Simulation summary

sodium tellurite [#14], (100) surface plane, O-terminated, with Na2TeO beneath, from the bulk band edges / HSE06 hybrid DFT / conduction band minimum below the vacuum level 0.89 eV
MnIn2Zr2S6 [C2/m] / r2SCAN meta-GGA / energy offset ΔE to the next same-spin valence band 0.49 eV
LuRbF4 [#63] / r2SCAN meta-GGA / fluorine 2p occupation number per atom 5.6 / barycentre of the filled part of the F 2p band referenced to the valence band edge E_v -2.07 eV
Sn2ZnSe4 [#5] / r2SCAN+rVV10 / bulk modulus B_0 31 GPa
NpAlLaO6 [#163] / r2SCAN meta-GGA / energy above the convex hull 44 meV atom⁻¹ / cohesive energy (E_coh) 6.52 eV atom⁻¹ / density 6.64 g/cm3 / formation enthalpy with spin-orbit coupling -3.341 eV atom⁻¹
PtP2S6 [#5], substitutional arsenic impurity at the sulfur site, direct coordinates 0.24 0.16 0.24, Wyckoff symbol 4c / r2SCAN+rVV10 with HSE06 band edges / number of unpaired spins in charge state +1 0.00 / number of unpaired spins in charge state 0 1 / number of unpaired spins in charge state -1 0.00 / number of unpaired spins in charge state -3 0.00
D023 Pd3Mn [#139], (114) surface plane / RPBE / RPBE molecular adsorption energy of O2 -0.87 eV
RhMgAs [#189] / r2SCAN meta-GGA / position of the reflectivity dip 410 nm / reflectivity at the dip wavelength 38 %
PtCu5 [C2/m] / r2SCAN meta-GGA / avg. NN distance at the Cu site (12 neighbors) 2.585 Å
GaSr2SbO6 [#87], substitutional nitrogen impurity at the oxygen site, lattice site 4e (0, 0, 0.25), growth environment where the defect forms most readily / r2SCAN with HSE06 band edges / formation energy for E_F in the middle of the band gap 3.48 eV
4H-silicon carbide [#186], titanium interstitial defect / r2SCAN with HSE06 band edges / ZPL position for hole capture by a center of charge +1 1.96 eV / E_rel (h⁺ capture at q = +1) 0.39 eV / average phonon energy for hole capture in charge state +1 91 meV / lower bound on the Huang–Rhys factor S for hole capture in charge state +1 4.3 / classical barrier for nonradiative hole capture in charge state +1 1.62 eV / free-to-bound emission peak (radiative hole capture, initial q = +1) 1.58 eV
ZnMg2N2 [#139] / HSE06 hybrid DFT / clamped-ion dielectric permittivity ε(∞) 5.67 / refractive index (RI) 2.38 / Δn 0.292 / optical reflectivity at photon energies below E_g 0.167 / electronic part of the polarisability (α_el) 8.63 Å³ per formula unit
AlFe5Zr4 [#123] / r2SCAN meta-GGA / ε_2 at 3 eV excluding the intraband (Drude) term 18 / ε_2 at 5 eV excluding the intraband (Drude) term 12
Hg2Th [#194] / r2SCAN meta-GGA / C11 148 GPa / C12 85.8 GPa / C13 56.9 GPa / C33 113 GPa / C44 48.6 GPa
RhPoCl [#12] / HSE06 hybrid DFT / calculated single-layer band gap 2.30 eV
MgY4S7 [#8] / r2SCAN meta-GGA / V_zz(Mg) -0.51 ×10²¹ V/m² / η of the EFG at Mg 0.29 / Mg quadrupolar coupling constant C_Q (absolute value) 2.46 MHz / max. NQR freq. (Mg) 0.727 MHz